formula & space group & theory & remark & result \\
\hline
tetragonal NaCuSnN$_{2}$ & P$\bar{4}$m2 & r2SCAN & - & volume of the conventional unit cell 77.33 Å³; number of atoms in the cell 5 \\
LiLa2C3O9F & P-6m2 & r2SCAN & - & volume of the conventional unit cell (16 atoms) 189.5 Å³; volume per atom 11.84 Å³ \\
monoclinic Rb$_{5}$UO$_{5}$ & C2/m & r2SCAN+U & - & volume of the conventional unit cell 617.5 Å³; number of formula units Z 2 \\
rhombohedral Mg$_{7}$Se$_{2}$Te$_{5}$ & R3m & r2SCAN & - & volume of the conventional unit cell (hexagonal axes, 42 atoms) 1324 Å³; volume per atom 31.53 Å³ \\
rhombohedral Lu$_{2}$SnSe & R$\bar{3}$m & r2SCAN & - & volume of the conventional unit cell (hexagonal axes, 12 atoms) 307.0 Å³ \\
rhombohedral ZnInAsTe & R3m & r2SCAN+rVV10 & - & volume of the conventional unit cell (hexagonal axes) 338.2 Å³; number of formula units Z 3 \\
tetragonal Ag$_{2}$InGaSe$_{4}$ & I$\bar{4}$2m & r2SCAN & - & volume of the conventional unit cell 421.9 Å³; number of formula units Z 2 \\
TaCr4Al & F-43m & r2SCAN & - & volume of the conventional unit cell 313.7 Å³; number of atoms in the cell 24 \\
orthorhombic MgGeSb$_{2}$ & Pna2$_{1}$ & PBEsol & - & volume of the conventional unit cell (16 atoms) 499.6 Å³; volume per atom 31.22 Å³ \\
Sc(OH)2Br & P21/m & r2SCAN & - & volume of the conventional unit cell 138.8 Å³; number of formula units Z 2; volume per atom 11.57 Å³ \\
CaMnRhAs2 & F222 & PBEsol & doubtful: it relaxed to a cell whose proportions differ from the given one's by over 8% & volume of the conventional unit cell 340.3 Å³; number of atoms in the cell 20 \\
Si5C3Ge2 & R3m & PBEsol & - & volume of the conventional unit cell (hexagonal axes, 30 atoms) 405.7 Å³ \\